Calculated properties

compound & space group & functional & result \\
\hline
ordered Zn$_{0.5}$Cd$_{0.5}$Se & P$\bar{4}$m2 & Stillinger-Weber (force field) & unit-cell volume 100.4 Å³; number of atoms in the cell 4 \\
B19 MoIr & Pmma & DFT (PBEsol) & conventional cell volume 58.16 Å³; number of atoms in the cell 4 \\
Ir1 Ru1 & P4/mmm & PW91 & unit cell volume (2 atoms) 28.26 Å³ \\
Li1 Pd1 & P$\bar{6}$m2 & r2SCAN meta-GGA & unit cell volume (Z = 1) 27.44 Å³ \\
lead metaantimonate & C2/m & DFT (PBEsol) & cell volume V 274.8 Å³; number of formula units Z 2 \\
Co3 Nb4 & P6/mmm & PET-OMat-S (machine-learned potential) & conventional cell volume 103.4 Å³; number of atoms in the cell 7 \\
Co2 La1 Mg1 & Amm2 & r2SCAN meta-GGA & unit cell volume 160.9 Å³; number of atoms in the cell 8; volume per atom 20.11 Å³ \\
B33 ZrPd & - & MACE-MPA-0 (a learned potential that was trained on PBE), at its own relaxed structure and not DFT's & unit-cell volume 154.2 Å³; number of formula units Z 4 \\
Mn1 Zn1 Zr2 & P4/mmm & r2SCAN meta-GGA & conventional cell volume (Z = 1) 74.44 Å³ \\
V3(P2O7)F2 & P-3m1 & r2SCAN+U & unit cell volume (Z = 1) 187.3 Å³ \\
Ba3 Ge3 Pb2 Sn1 Sr3 & C2 & SevenNet-0 (machine-learned potential) & cell volume V 870.4 Å³; number of formula units Z 2 \\
Nb4CuGaC2 & P-6m2 & MACE-MPA-0 (machine-learned potential) & cell volume V (8 atoms) 116.4 Å³; volume per atom 14.55 Å³ \\